Calculated properties

The (110) surface of β-Mg<sub>2</sub>P<sub>2</sub>O<sub>7</sub> (C2/m) (outermost layer 2 O, subsurface Mg, from the bulk band edges) was studied in r²SCAN, where its surface EA equals 1.41 eV.
CuRh<sub>2</sub>Cr (P4/mmm) was studied in r²SCAN, where its Fermi-level density of states equals 0.81 per eV per atom.
Within r2SCAN+U, MoLa<sub>2</sub>CaO<sub>6</sub> (P2<sub>1</sub>/c) is found to have a m<sub>e</sub>* (2° from c*) of 9.6 m_0 and an electron effective mass at 2° from the a axis of 34 m_0.
Within r2SCAN+rVV10, 43.6BaO-21.2Al<sub>2</sub>O<sub>3</sub>-35.2HfO<sub>2</sub> glass (mol%) (remark: a learned potential made the glass) is found to have a harmonic phonon specific heat at 500 K of 0.407 J/g·K and a harmonic phonon specific heat at 600 K of 0.421 J/g·K.